First-principles data

formula & space group & theory & result \\
\hline
MnP-type iron(III) phosphide & - & PET-OMat-S (machine-learned potential) & cell volume V 90.54 Å³; number of formula units Z 4 \\
KNbO3 & Amm2 & LDA & conventional cell volume (10 atoms) 124.3 Å³ \\
WTiAgNaO6 & #146 & PBE & conventional cell volume (hexagonal axes) 355.9 Å³; number of formula units Z 3; volume per atom 11.86 Å³ \\
wurtzite MgS & P63mc & r2SCAN & unit cell volume 90.72 Å³; number of formula units Z 2 \\
Al3InN4 & #186 & HSE06 & unit cell volume 184.0 Å³; number of formula units Z 2; volume per atom 11.50 Å³ \\
CoAuIn2Sb2 & #166 & r2SCAN+rVV10 & cell volume (hexagonal axes) 396.3 Å³; number of formula units Z 3 \\
Ge2AsP & I41md & SevenNet-0 (machine-learned potential) & unit cell volume (16 atoms) 324.7 Å³ \\
Pd7Rh & #225 & SG4 & volume of the unit cell (Z = 4) 460.0 Å³; volume per atom 14.38 Å³ \\
InAg4Au & #65 & r2SCAN & volume of the conventional unit cell 216.1 Å³; number of formula units Z 2 \\
Pt2MnCr & #47 & r2SCAN & cell volume 58.00 Å³; number of atoms in the cell 4 \\
CoBaF6 & #166 & HSE06 & volume of the unit cell (hexagonal axes) 343.1 Å³; number of formula units Z 3 \\
IrMn3Hf4 & #47 & r2SCAN & unit cell volume 128.8 Å³; number of atoms in the cell 8 \\
Al4NiLa2Ge2 & #139 & PET-OMat-S (machine-learned potential) & cell volume 367.9 Å³; number of formula units Z 2 \\
SnZr2Mg & #123 & LDA & unit cell volume (4 atoms) 81.37 Å³ \\
NbW3Ta & #42 & PET-MAD-S 1.6 (machine-learned potential) & unit cell volume (20 atoms) 334.0 Å³ \\
Sn2SSe & #166 & PBEsol & cell volume V (hexagonal axes) 298.4 Å³; number of formula units Z 3; volume per atom 24.87 Å³ \\
GaZnIrMn & #216 & r2SCAN & volume of the unit cell 221.6 Å³; number of formula units Z 4 \\
Pt2Co3Rh & Pmm2 & r2SCAN & unit cell volume 79.16 Å³; number of formula units Z 1; volume per atom 13.19 Å³ \\
Ga3Ba2Te6O16F5 & #127 & r2SCAN & unit cell volume (64 atoms) 940.2 Å³; volume per atom 14.69 Å³ \\
VLiRbKTe4 & #82 & r2SCAN & volume of the conventional unit cell (16 atoms) 607.8 Å³; volume per atom 37.98 Å³ \\
LaNi2Ag3 & P6/mmm & SevenNet-l3i5 (machine-learned potential) & cell volume (6 atoms) 111.4 Å³ \\
MgZnS2 & Cm & MACE-MPA-0 (machine-learned potential) & unit cell volume 346.5 Å³; number of formula units Z 4 \\
HLuO2 & #31 & r2SCAN & unit cell volume (8 atoms) 86.96 Å³; volume per atom 10.87 Å³ \\
ScInO3 & R3c & PET-MAD-S 1.6 (machine-learned potential) & unit cell volume (hexagonal axes, 30 atoms) 366.6 Å³ \\